Computed values

At the DFT (r2SCAN) level, Ca4Al2Si2O11 [#5] shows a depth of the hole polaron level of 2.03 eV and a STH binding energy of 0.83 eV.
At the DFT (r2SCAN) level, liberite (Li2BeSiO4) shows a depth of the hole polaron level of 2.38 eV and a STH binding energy of 0.831 eV.
At the r2SCAN+rVV10 level, TlHP2O7 [#14] shows a depth of the hole polaron level of 3.27 eV and a STH binding energy of 1.099 eV.